Calculated properties

La8Co2C in C2/m was studied in DFT-r2SCAN, where its free-carrier plasma frequency equals 1.90 eV, its r.m.s. Fermi speed equals 2.28 ×10⁵ m/s, its ρλ equals 33.3 ×10⁻¹⁶ Ω m², its lowest Drude plasma frequency equals 1.51 eV, its maximum Drude plasma frequency equals 2.27 eV and its electrical resistivity times electron mean free path (ρ·λ) for transport along the best axis equals 25.3 ×10⁻¹⁶ Ω m².